DFT results

With DFT-PBEsol, we obtain for WNbGe2 (P-6m2) a cell volume V (4 atoms) of 64.22 Å³ and a volume per atom of 16.06 Å³.
Calculations on orthorhombic BF$_4$Na with PET-OMATPES (a learned potential that was trained on r2SCAN), at its own relaxed structure and not DFT's yield a cell volume V (24 atoms) of 272.4 Å³.
With DFT-r2SCAN, we obtain for HgMg$_2$Sb$_4$Zn (P2$_1$) a cell volume V of 444.0 Å³ and a number of atoms in the cell of 16.
With MS-B86bl, we obtain for B$_2$Ru$_3$U (P6/mmm) a cell volume V of 76.19 Å³ and a number of formula units Z of 1.
With DFT-r2SCAN, we obtain for AlInMg$_4$Pt$_2$ (P$\bar{6}$m2) a cell volume V of 149.5 Å³ and a number of formula units Z of 1.
Calculations on AsMn$_3$Ni (P$\bar{4}$m2) with DFT-PBEsol (remark: doubtful) yield a cell volume V of 80.67 Å³ and a number of formula units Z of 1.
Calculations on CaAlSiH (P3m1) with optB88-vdW yield a cell volume V (Z = 1) of 69.41 Å³ and a volume per atom of 17.35 Å³.
Calculations on Lu3TlC (Pm-3m) with DFT-r2SCAN yield a cell volume V of 107.9 Å³ and a number of atoms in the cell of 5.
Calculations on BeMg$_2$S$_3$ (Cc) with MACE-MPA-0 (machine-learned potential) yield a cell volume V of 476.9 Å³ and a number of atoms in the cell of 24.
With r2SCAN+rVV10, we obtain for K$_3$NbS$_2$Te$_2$ (Fmm2) a cell volume V (32 atoms) of 1086 Å³ and a volume per atom of 33.95 Å³.
Calculations on Cr$_5$Os$_2$S$_8$W (P1) with MACE-MPA-0 (machine-learned potential) yield a cell volume V of 230.3 Å³, a number of formula units Z of 1 and a volume per atom of 14.39 Å³.
With DFT-PBE, we obtain for ε-Ag$_3$Sn a cell volume V of 155.3 Å³, a number of formula units Z of 2 and a volume per atom of 19.42 Å³.
With r2SCAN+rVV10, we obtain for Ga$_2$Mn (C2/m) a cell volume V (12 atoms) of 187.0 Å³.
Calculations on 3C-SiC (F-43m) with LAK yield a cell volume V of 83.22 Å³ and a number of atoms in the cell of 8.
Calculations on IrS$_2$ (Pnnm) with DFT-r2SCAN yield a cell volume V (6 atoms) of 99.96 Å³.
Calculations on Co$_3$Pd$_5$ (P4/mmm) with MACE-MPA-0 (machine-learned potential) yield a cell volume V (Z = 1) of 111.4 Å³.
With DFT-r2SCAN, we obtain for LaLuSe$_3$ (C2/m) a cell volume V (Z = 4) of 569.7 Å³.
Calculations on D1a Ni$_4$W with DFT-PBEsol yield a cell volume V of 112.7 Å³, a number of formula units Z of 2 and a volume per atom of 11.27 Å³.
With DFT-PBEsol, we obtain for Ba$_2$SnZn$_2$ (C2/c) a cell volume V (Z = 4) of 581.0 Å³ and a volume per atom of 29.05 Å³.
With MACE-MPA-0 (machine-learned potential), we obtain for Bi$_2$O$_6$Sr (P$\bar{3}$1m) a cell volume V (Z = 1) of 151.5 Å³ and a volume per atom of 16.83 Å³.
With DFT-PBEsol, we obtain for Ga$_2$HgO$_6$Pb$_2$ (R$\bar{3}$m) a cell volume V (hexagonal axes) of 552.8 Å³, a number of atoms in the cell of 33 and a volume per atom of 16.75 Å³.
Calculations on In$_3$Mg$_2$Si$_4$Sr$_2$Zn (Cm) with DFT-HSE06 yield a cell volume V of 549.0 Å³ and a number of formula units Z of 2.
With rev-vdW-DF2, we obtain for BaNbP$_2$ (R$\bar{3}$m) a cell volume V (hexagonal axes) of 273.8 Å³, a number of formula units Z of 3 and a volume per atom of 22.82 Å³.
Calculations on PdAu4In (P-1) with BEEF-vdW yield a cell volume V (Z = 1) of 112.1 Å³.